Task: estimate the r2SCAN result for Nb3 Ti1 (Fm-3m).
Answer: K$_0$ 158 GPa

Q: What does r2SCAN+rVV10 with HSE06 band edges give for the HfSi(110) (Pnma)/AlGaN$_2$(010) (Pmc2$_1$) [wurtzite (10-10)] interface, lattice match 2 (remark: this method failed a lab check: a barrier's change between two metals on one substrate)?
A: The Φ$_{Bn}$ is 1.87 eV and the Φ$_{Bp}$ is 2.51 eV.

Task: estimate the PBEsol result for Al1 Pd5 (Pmmn).
Answer: theoretical band gap E$_g$ 0.00 eV

Q: What does r2SCAN give for La2 Ru1 Si2 (C2/m) (remark: metallic, and in good metals electrons carry most of the heat)?
A: The T$_D$ is 285 K and the minimum lattice contribution to the thermal conductivity is 0.63 W m⁻¹ K⁻¹.

Q: What does r2SCAN give for half-Heusler CoMnTe?
A: The DOS at the Fermi level (SOC included) is 0.42 per eV per atom.

Q: What does r2SCAN give for HfFeCo2 (R-3m)?
A: The Bader volume averaged over Hf sites is 13.9 Å³, the Bader volume averaged over Fe sites is 12.6 Å³ and the Bader volume averaged over Co sites is 13.5 Å³.

Task: estimate the MACE-MPA-0+D3(BJ) (machine-learned potential) result for cinnabar-type HgSe ((11-20)-plane biaxial strain: +1.5%).
Answer: lowest q = 0 optical phonon frequency ν$_{opt}$ (minus sign if imaginary) 23.66 1/cm

Q: What does r2SCAN give for Ir5 Sc4 Zr1 (P4/mmm)?
A: The ρ × λ (worst axis) is 26.0 ×10⁻¹⁶ Ω m².